DFT results

| formula | space group | method | average Ba Bader charge [e] | average Pt Bader charge [e] | average In Bader charge [e] |
|---|---|---|---|---|---|
| Ba2Pt2In | Immm | DFT (r2SCAN) | 1.19 | -1.18 | -0.01 |